Computed values

Formula & Space group & Case & Functional & Remark & Result & measured \\
\hline
iron trigallide (FeGa3) & P4$_2$/mnm, No. 136 & - & r²SCAN & - & C$_V$ at 50 K 24.8 J/(mol K); C$_V$ at 100 K 58.0 J/(mol K); C$_V$ at 200 K 84.4 J/(mol K); C$_V$ at 298 K 92.4 J/(mol K); C$_V$ at 600 K 97.6 J/(mol K); C$_V$ at 1000 K 99.2 J/(mol K) & - \\
Ge$_3$SeS$_2$ & P2$_1$/m, No. 11 & - & r2SCAN+rVV10 & - & vibrational entropy at 50 K 34.2 J/(mol K); vibrational entropy at 100 K 86.4 J/(mol K); vibrational entropy at 200 K 168.0 J/(mol K); vibrational entropy at 298 K 222.6 J/(mol K); vibrational entropy at 600 K 324.0 J/(mol K); vibrational entropy at 1000 K 399.6 J/(mol K) & - \\
AuCr$_3$O$_8$ & C2/m, No. 12 & - & r2SCAN+U & - & vibrational entropy at 50 K 35 J/(mol K); vibrational entropy at 100 K 84 J/(mol K); vibrational entropy at 200 K 179 J/(mol K); vibrational entropy at 298 K 257 J/(mol K); vibrational entropy at 600 K 428 J/(mol K); vibrational entropy at 1000 K 571 J/(mol K) & - \\
Hf2Au2Zn15 & R-3m & - & r²SCAN & - & energy above the convex hull 22 meV atom⁻¹; cohesive energy per atom 2.37 eV/atom; DOS(E$_F$) 0.23 per eV per atom; band-structure Sommerfeld coefficient γ$_{band}$ 10.5 mJ/(mol K²); ρ 10.12 g/cm³; formation energy with SOC -0.176 eV/atom & - \\
La2Ni3RhP4 & P-4m2 & - & r²SCAN & - & energy above the convex hull 35 meV atom⁻¹; cohesive energy per atom 5.17 eV/atom; DOS(E$_F$) 0.33 per eV per atom; band-structure Sommerfeld coefficient γ$_{band}$ 7.7 mJ/(mol K²); ρ 7.13 g/cm³ & - \\
amorphous Co$_{83}$B$_{17}$ alloy & - & - & r²SCAN & a learned potential made the glass; some cells are partly ordered & phonon entropy at 300 K 3.13 k_B per atom; zero-point energy per atom 46.4 meV atom⁻¹ & - \\
RbTe & Pbam, No. 55 & - & GGA-PBEsol & - & frequency of the lowest Γ-point optical mode (negative values denote imaginary frequencies) 18.14 1/cm; average linear thermal expansion coefficient at 300 K 39.64 ×10⁻⁶ K⁻¹; Gruneisen gamma at 300 K 1.648; Cp (300 K) 52.20 J/(mol K); S at 298.15 K 107.72 J/(mol K) & - \\
Ca$_2$Co$_3$O$_8$ & P-1, No. 2 & - & r2SCAN+U & - & C$_V$ at 50 K 17 J/(mol K); C$_V$ at 100 K 69 J/(mol K); C$_V$ at 200 K 170 J/(mol K); C$_V$ at 298 K 233 J/(mol K); C$_V$ at 600 K 296 J/(mol K); C$_V$ at 1000 K 313 J/(mol K) & - \\
SrAg$_2$GeSe$_2$S$_2$ & C2, No. 5 & - & r²SCAN & - & vibrational entropy at 50 K 64.0 J/(mol K); vibrational entropy at 100 K 144.0 J/(mol K); vibrational entropy at 200 K 255.2 J/(mol K); vibrational entropy at 298 K 328.8 J/(mol K); vibrational entropy at 600 K 464.0 J/(mol K); vibrational entropy at 1000 K 564.8 J/(mol K) & - \\
Ag4In & I4/m & - & r²SCAN & - & energy above the convex hull 2 meV atom⁻¹; cohesive energy per atom 2.82 eV/atom; DOS(E$_F$) 0.27 per eV per atom; band-structure Sommerfeld coefficient γ$_{band}$ 3.15 mJ/(mol K²); ρ 10 g/cm³ & - \\
LiNdSn & P6$_3$mc, No. 186 & - & r²SCAN & - & C$_V$ at 50 K 29.4 J/(mol K); C$_V$ at 100 K 48.9 J/(mol K); C$_V$ at 200 K 63.9 J/(mol K); C$_V$ at 298 K 69.3 J/(mol K); C$_V$ at 600 K 73.2 J/(mol K); C$_V$ at 1000 K 74.4 J/(mol K) & - \\
Ti6CuGa & P4/mmm & - & a learned potential, harmonic, on a structure that the potential relaxed and DFT didn't & - & ω$_{upper}$/ω$_{lower}$ of the lowest phonon gap (MLIP, 1 if none) 1; vibrational zero-point energy calculated with a machine learning force field 34.9 meV atom⁻¹; MLIP vibrational entropy S$_{vib}$ at 298 K 238.4 J/(mol K) & - \\
ordered CaPdGa$_{0.5}$Al$_{0.5}$ & Ibam, No. 72 & - & r²SCAN & - & energy above the convex hull 82 meV atom⁻¹; cohesive energy per atom 3.83 eV/atom; DOS(E$_F$) 0.53 per eV per atom; band-structure Sommerfeld coefficient γ$_{band}$ 3.72 mJ/(mol K²); ρ 5.04 g/cm³ & - \\
Yb$_6$Cl$_{13}$ & C2/c, No. 15 & - & r²SCAN & - & energy above the convex hull 0.0 meV atom⁻¹; cohesive energy per atom 4.18 eV/atom; DOS(E$_F$) 1.08 per eV per atom; band-structure Sommerfeld coefficient γ$_{band}$ 48.4 mJ/(mol K²); ρ 5.39 g/cm³; formation energy with SOC -2.643 eV/atom & density = 5.34 g/cm³ (X-ray density) \\
Ti2TaZn & P4/mmm & (110) surface, 6.8 Å film & PBEsol+DMFT & - & linear specific heat coefficient γ 12.188 mJ/(mol K²) & - \\
Ti$_5$Pt$_3$ & P6$_3$/mcm, No. 193 & - & r²SCAN & - & energy above the convex hull 14 meV atom⁻¹; cohesive energy per atom 5.91 eV/atom; DOS(E$_F$) 0.64 per eV per atom; band-structure Sommerfeld coefficient γ$_{band}$ 12.00 mJ/(mol K²); ρ 10.48 g/cm³; formation energy with SOC -0.861 eV/atom & - \\
Rh2MnSb & I4/mmm & - & r²SCAN & - & energy above the convex hull 29 meV atom⁻¹; cohesive energy per atom 4.66 eV/atom; DOS(E$_F$) 0.32 per eV per atom; band-structure Sommerfeld coefficient γ$_{band}$ 3.04 mJ/(mol K²); ρ 10.38 g/cm³; formation energy with SOC -0.492 eV/atom & - \\
Y$_3$PdPt$_2$Sn$_3$ & P-62m, No. 189 & - & r²SCAN & - & energy above the convex hull 0.0 meV atom⁻¹; cohesive energy per atom 5.30 eV/atom; DOS(E$_F$) 0.31 per eV per atom; band-structure Sommerfeld coefficient γ$_{band}$ 6.57 mJ/(mol K²); ρ 9.54 g/cm³; formation energy with SOC -1.108 eV/atom & - \\
La$_3$MnS$_6$ & Cmc2$_1$, No. 36 & - & r2SCAN+rVV10 & - & energy above the convex hull 96 meV atom⁻¹; cohesive energy per atom 5.51 eV/atom; DOS(E$_F$) 0.23 per eV per atom; band-structure Sommerfeld coefficient γ$_{band}$ 5.5 mJ/(mol K²); ρ 4.25 g/cm³ & - \\
cobalt monosulfide (CoS) & F-43m, No. 216 & - & PBEsol+DMFT & - & linear specific heat coefficient γ 8.758 mJ/(mol K²) & - \\
Zr$_2$Ru$_6$B & Fm-3m, No. 225 & - & r²SCAN & - & energy above the convex hull 66 meV atom⁻¹; cohesive energy per atom 6.54 eV/atom; DOS(E$_F$) 0.98 per eV per atom; band-structure Sommerfeld coefficient γ$_{band}$ 20.70 mJ/(mol K²); ρ 10.28 g/cm³ & - \\
Ni2FePdO6 & R3 & - & r2SCAN+U, harmonic, at constant volume & - & vibrational heat capacity C$_v$ at 298 K from r2SCAN+U harmonic phonons 191 J/(mol K) & - \\
TiFeIrGa(110) surface & F-43m, No. 216 & 6.3 Å thick layer & PBEsol+DMFT & - & linear specific heat coefficient γ 25.040 mJ/(mol K²) & - \\
La4Bi2SbTe & P2/m & - & r2SCAN+rVV10 & - & energy above the convex hull 4 meV atom⁻¹; cohesive energy per atom 4.93 eV/atom; DOS(E$_F$) 0.30 per eV per atom; band-structure Sommerfeld coefficient γ$_{band}$ 5.68 mJ/(mol K²); ρ 7.19 g/cm³; formation energy with SOC -1.514 eV/atom & - \\